Computed values

| Compound | Symmetry | Theory | Remark | Mixing energy relative to SrPd₂As₂ and BaPd₂As₂ in the I4/mmm structure [meV/atom] |
|---|---|---|---|---|
| ordered Ba₀.₅Sr₀.₅Pd₂As₂ | Cmmm | DFT (PBEsol) | doubtful: the cell and its end members may not have kept one structure | 3.196 |